Computed values

Calculations on Rb2VBr4 (I4/mmm) with r2SCAN+U+rVV10 yield a minimum V–Br interatomic distance of 2.63 Å and a minimum Rb–Br interatomic distance of 3.37 Å. Calculations on Y6AlS4 (Cmcm) with r2SCAN (remark: metallic, and in good metals electrons carry most of the heat) yield a ratio of bulk modulus to shear modulus of 1.89, a longitudinal wave speed c_L of 5.63 km s⁻¹, a transverse sound velocity of 3.14 km s⁻¹, a mean sound velocity v_m of 3.49 km s⁻¹, a Debye temperature of 365 K and a κ_min of 0.81 W/mK. Calculations on a vacancy of O next to a vacancy of Si in α-quartz SiO2 (P3221) with r2SCAN (remark: v_O–v_Si(-4) may not be converged; v_Si(-4) may not be converged) yield an association energy ((V_O-V_Si)[4-] formed from V_O[0] + V_Si[4-], energy released on pairing) of 1.06 eV. With r2SCAN, we obtain for Sc2Hf3N4 (P-3m1) a mean Bader atomic volume of scandium of 8.9 Å^3, a mean Bader atomic volume of hafnium of 14.4 Å^3 and a mean Bader atomic volume of nitrogen of 13.1 Å^3. Calculations on KSr2GaO4 (Cmcm) with r2SCAN yield an energy above the ground-state hull of 63 meV atom⁻¹, an energy of cohesion of 4.78 eV per atom and a mass density of 4.27 g cm⁻³. Calculations on interstitial H in GaS (R-3m) with r2SCAN+rVV10 with HSE06 band edges yield a (+/-) thermodynamic transition level above the valence band edge of 1.17 eV and a (+/-) thermodynamic transition level below the conduction band edge of 1.25 eV. Calculations on KRh2As2 (I4/mmm) with r2SCAN yield a mass density of 6.11 g cm⁻³, an energy relative to competing phases of -123 meV atom⁻¹, an energy of cohesion of 4.20 eV per atom and a DOS at the Fermi level of 0.29 per eV per atom. Calculations on Cu2TiF8 (C2/m) with r2SCAN yield an energy above the ground-state hull of 47 meV atom⁻¹, an energy of cohesion of 4.39 eV per atom and a mass density of 4.17 g cm⁻³. Calculations on CsMnF4·2H2O (C2/c) with r2SCAN+U shifted to the HSE06 gap yield a refractive index along c* at a wavelength of 589 nm of 1.45, a b-axis refractive index at 589 nm of 1.50 and a refractive index n along [100] at λ = 589 nm of 1.52. Calculations on NaKAuAs (Ama2) with PBEsol yield a lowest q = 0 optical phonon frequency ν_opt (minus sign if imaginary) of 47.63 cm^-1. Calculations on a random alloy of Cu2HgSiSeS3 (Pmn21) with HSE06 yield a computed band gap of 1.48 eV. With r2SCAN+rVV10, we obtain for NbCl4F (P-1) a m_e* (10° from [1−1−1]) of 3.9 m_0, a m_e* (16° from [01−1]) of 21 m_0 and an electron mass 16° off the a-axis of 26 m_0. Calculations on Np2CmO6 (C2) with r2SCAN+U yield an energy above the ground-state hull of 17 meV atom⁻¹, a mass density of 11.2 g cm⁻³ and a total moment μ_tot of 12 μB per formula unit. With r2SCAN, we obtain for HfZrPt (P4/mmm) an absolute value of the nuclear quadrupole coupling constant of zirconium of 17.9 MHz and a highest nuclear quadrupole resonance frequency of zirconium of 5.37 MHz. Calculations on the 193Ir Mössbauer spectrum of MgIrPtZn (F-43m) with r2SCAN yield a δ(Ir) relative to metallic Ir of -0.99 mm/s and a ΔE_Q(Ir) of 0.00 mm/s. With r2SCAN, we obtain for gamma-Pt2Zn11 a mean Bader atomic volume of platinum of 20.1 Å^3 and a mean Bader atomic volume of zinc of 13.1 Å^3. Calculations on a neutral La vacancy (3-fold site) in La8As5P (I-4) (28-atom cell) with PBEsol yield a mean density of states in a window of roughly ±0.4 eV centred on E_F of 0.762 states/eV per atom. With r2SCAN and HSE06, we obtain for Ba2IrO5 (Pnma) a wavenumber of the most intense infrared band of 598 cm^-1, an integrated molar absorption coefficient of the strongest IR band of 1061 km/mol, a total integrated IR intensity of 7878 km/mol and a largest ω_LO among the polar modes of 742 cm^-1. With r2SCAN, we obtain for the Sn4GePI (001) surface (Fdd2) a surface energy of 0.42 J/m². With r2SCAN, we obtain for NbMoAl6 (P4/mmm) an EFG tensor eigenvalue V_zz for Nb of -7.91 ×10²¹ V/m², an EFG asymmetry parameter η at the Nb site of 0.39, an absolute value of the nuclear quadrupole coupling constant of niobium of 61.2 MHz, a highest nuclear quadrupole resonance frequency of niobium of 10.1 MHz, an EFG tensor eigenvalue V_zz for Mo of 8.12 ×10²¹ V/m² and an EFG asymmetry parameter η at the Mo site of 0.82. Calculations on Ba3Te2Br (C2/m) with r2SCAN+rVV10 yield an EFG tensor eigenvalue V_zz for Br of -1.32 ×10²¹ V/m², an EFG asymmetry parameter η at the Br site of 0.01, an absolute value of the nuclear quadrupole coupling constant of bromine of 9.87 MHz and a highest nuclear quadrupole resonance frequency of bromine of 4.93 MHz. Calculations on MgHf4Pd15 (P4/mmm) with r2SCAN yield a computed E_g^SOC of 0.00 eV. With r2SCAN+rVV10, we obtain for La2Y2CBi2 (I4/mmm) a PDOS(E_F) of lanthanum 5d orbitals per eV per atom of La of 1.36, a PDOS(E_F) of lanthanum 4f orbitals per eV per atom of La of 0.13, a PDOS(E_F) of yttrium 4d orbitals per eV per atom of Y of 0.91, a PDOS(E_F) of carbon 2p orbitals per eV per atom of C of 0.12, a PDOS(E_F) of bismuth 6s orbitals per eV per atom of Bi of 0.007 and a PDOS(E_F) of bismuth 6p orbitals per eV per atom of Bi of 0.078. Calculations on a random substitutional alloy of InAs0.489Sb0.511 (F-43m) with r2SCAN+rVV10 yield an energy of mixing of 16.8 meV atom⁻¹, an Ω (regular solution model) of 0.134 eV per shared site, a mass density of 5.66 g cm⁻³ and a (V − V_Vegard)/V_Vegard of -0.1 %. With HSE06, we obtain for a Zn interstitial in ZnRhF5 (C2/c) (remark: further charges may be stable) a (2+/+) thermodynamic transition level above the valence band edge of 2.38 eV and a (2+/+) thermodynamic transition level below the conduction band edge of 0.85 eV. Calculations on holes in InF3 (Pm-3m) with r2SCAN + SOC yield a Seebeck coefficient at 900 K and a carrier concentration of 1e+18 cm⁻³ of 937 uV/K, a Seebeck coefficient at 900 K and a carrier concentration of 1e+19 cm⁻³ of 738 uV/K, a Seebeck coefficient at 900 K and a carrier concentration of 1e+20 cm⁻³ of 540 uV/K and a Seebeck coefficient at 900 K and a carrier concentration of 1e+21 cm⁻³ of 341 uV/K. With r2SCAN, we obtain for Zr3Cu2Zn3 (P-62m) a number of electrons in occupied 4d states per Zr atom of 3.4, an occupied Zr 4d band center relative to the Fermi level of -1.83 eV, a number of electrons in occupied 3d states per Cu atom of 9.6, an occupied Cu 3d band center relative to the Fermi level of -3.65 eV, a number of electrons in occupied 3d states per Zn atom of 9.9 and an occupied Zn 3d band center relative to the Fermi level of -7.14 eV. Calculations on HfPd2Ga2 (Pmmn) with r2SCAN yield a D(E_F) of 0.42 per eV per atom. Calculations on Mn3FeSi6 (Pcc2) (j: 0.5, double counting: fixed, bands: pbesol, kelvin: 600) with PBEsol+DMFT at 600 K with J = 0.5 eV and a fixed double counting yield a minimum of the magnetic-ion character at the VBM and at the CBM (DMFT, 0 if gapless or if the gap is set by a wide band) of 0.00 %. With r2SCAN+U, we obtain for K2AgPu3O12 (R-3m) a saturation magnetisation μ_0M_s of 0.041 T. Calculations on a two-dimensional crystal of Zr3SSe5 (P31m) (1L) with HSE06+D3 yield a cleavage energy of 0.24 J/m². With r2SCAN+rVV10, we obtain for BiAlS3 (P21/c) a mean Bader atomic volume of bismuth of 25.5 Å^3, a mean Bader atomic volume of aluminum of 5.0 Å^3 and a mean Bader atomic volume of sulfur of 29.0 Å^3.